Calculated properties

[r²SCAN] RhSbP (space group P21/c): frequency of the highest phonon mode = 426 cm⁻¹, first moment of the normalized phonon density of states = 225 cm⁻¹, Debye temperature from the mean phonon frequency = 431 K, largest gap in the phonon spectrum = 22 cm⁻¹, phonon zero-point energy EZP = 41.8 meV/atom, heat capacity per unit mass at constant volume and 298 K = 0.262 J/(g K)
[r2SCAN+U] Sr₂NiSe₃O₉ (space group No. 2): frequency of the highest phonon mode = 851 cm⁻¹, frequency of the highest longitudinal optical (LO) mode at the Γ point = 849 cm⁻¹, first moment of the normalized phonon density of states = 334 cm⁻¹, Debye temperature from the mean phonon frequency = 641 K, largest gap in the phonon spectrum = 190 cm⁻¹, phonon zero-point energy EZP = 62.1 meV/atom